{"formula": "VTeSe", "sg": "P3m1", "xc": "r2SCAN meta-GGA", "conventional cell volume (3 atoms) [Å³]": 73.74}
{"formula": "cubic perovskite CaO3Ti", "xc": "GGA-PBE", "unit cell volume [Å³]": 58.78, "number of formula units Z": 1}
{"formula": "wüstite (FeO)", "xc": "GGA-PBEsol", "unit cell volume [Å³]": 74.16, "number of atoms in the cell": 8}
{"formula": "InO7SbSr3", "sg": "No. 107", "xc": "HSE06 hybrid DFT", "unit cell volume [Å³]": 349.4, "number of formula units Z": 2}